First-principles data

compound; method; remark; result
Ti₂AlN (0001) (P6₃/mmc)/InP (110) (F-43m); r2SCAN+rVV10; this method failed a lab check: work of separation; separation work 3.02 J m⁻²
NaI (110) (Fm-3m)/Si (110) (Fd-3m), lattice match 2; r2SCAN+rVV10; -; "separation work 0.487 J m⁻²; shortest distance across the interface 2.66 Å; interfacial dipole shift -1.25 eV"
BaTiSi₃O₉ (0001) (P-6c2)/GeSb₂Te₄ (0001) (R-3m); r2SCAN+rVV10; -; "separation work 0.280 J m⁻²; shortest distance across the interface 2.67 Å; interfacial dipole shift -0.167 eV"
LaLuO₃ (100) (Pnma)/AgBr (110) (Fm-3m); r2SCAN+rVV10; -; "separation work 1.19 J m⁻²; shortest distance across the interface 2.15 Å; interfacial dipole shift -0.86 eV"
BN (110) (F-43m)/CsICl₂ (11-20) (R-3m); r2SCAN+rVV10; -; "separation work 0.26 J m⁻²; shortest distance across the interface 3.32 Å; interfacial dipole shift -0.17 eV"
Cu (001)/La₂SiO₅ (100); r2SCAN+rVV10; this method failed a lab check: a work of adhesion's change between two substrates; "ideal work of separation (W_sep) 1.13 J m⁻²; adhesion energy W_ad (capped at twice the metal's surface energy) 1.13 J m⁻²; wetting angle θ 116 deg"
I4/mmm La2O2Te(103) on Pm-3m TlCl(110); r2SCAN+rVV10; -; "separation work 0.645 J m⁻²; shortest distance across the interface 2.62 Å; interfacial dipole shift -0.0713 eV"
TiAl (110) (P4/mmm)/Cu (100) (Fm-3m); r2SCAN+rVV10; -; "separation work 3.18 J m⁻²; shortest distance across the interface 2.41 Å; interfacial contact potential -0.374 eV"